Calculated properties

HgCd3S3Se in Amm2 was studied in PBEsol, where its lattice parameter a equals 4.175 Å, its length of lattice vector b equals 8.345 Å, its c equals 11.79 Å, its mass per unit volume equals 5.765 g/cm^3 and its average nearest-neighbour interatomic distance equals 2.536 Å.